DFT results

| formula | space group | system | functional | remark | result |
|---|---|---|---|---|---|
| ZrSnS$_{3}$ | #62 | niobium substituting for zirconium | DFT-HSE06 | - | charge-state transition level (0/+1) referenced to the VBM 0.78 eV; donor ionization energy (0/+1) 0.75 eV; acceptor ionization energy (-1/0) 1.25 eV; charge-state transition level (-1/0) under the CBM 0.27 eV; charge-state transition level (-2/-1) referenced to the VBM 1.51 eV; charge-state transition level (-2/-1) under the CBM 0.02 eV |
| AgNb$_{3}$O$_{8}$ | #72 | cobalt substituting for niobium, 8j site at (0.24, 0.23, 0) | DD-RSH-CAM | further charges may be stable | acceptor ionization energy (-1/0) 0.21 eV; charge-state transition level (-1/0) under the CBM 3.56 eV; charge-state transition level (-2/-1) referenced to the VBM 0.86 eV; charge-state transition level (-2/-1) under the CBM 2.91 eV; charge-state transition level (-3/-2) referenced to the VBM 2.25 eV; charge-state transition level (-3/-2) under the CBM 1.51 eV |
| molybdenum sulfide selenide | #164 | selenium antisite on the molybdenum site | r²SCAN+rVV10 with HSE06 band edges | further charges may be stable | acceptor ionization energy (-1/0) 0.65 eV; charge-state transition level (-1/0) under the CBM 0.62 eV; charge-state transition level (-2/-1) referenced to the VBM 1.19 eV; charge-state transition level (-2/-1) under the CBM 0.07 eV |
| BiInS3 | Pnma | interstitial S | r²SCAN+rVV10 with HSE06 band edges | further charges may be stable | charge-state transition level (+2/+4) referenced to the VBM 0.53 eV; charge-state transition level (+2/+4) under the CBM 1.64 eV; charge-state transition level (0/+2) referenced to the VBM 0.93 eV; charge-state transition level (0/+2) under the CBM 1.24 eV |
| tetragonal Ti2Ni2AlBi | #122 | carbon substituting for bismuth (C(Bi)) | r²SCAN with HSE06 band edges | further charges may be stable | acceptor ionization energy (-1/0) 0.23 eV; charge-state transition level (-1/0) under the CBM 0.44 eV |
| orthorhombic antimony trioxide | #56 | magnesium substituting for antimony | r²SCAN with HSE06 band edges | further charges may be stable | acceptor ionization energy (-1/0) 0.38 eV; charge-state transition level (-1/0) under the CBM 2.81 eV |
| sulvanite-type copper niobium sulfide | - | tungsten substituting for niobium | DFT-HSE06 | - | charge-state transition level (0/+1) referenced to the VBM 1.69 eV; donor ionization energy (0/+1) 0.94 eV |
| Ag$_{2}$Ga$_{2}$SeS$_{3}$ | #5 | silver antisite on the gallium site | r²SCAN with HSE06 band edges | further charges may be stable | charge-state transition level (-2/-1) referenced to the VBM 1.29 eV; charge-state transition level (-2/-1) under the CBM 0.73 eV |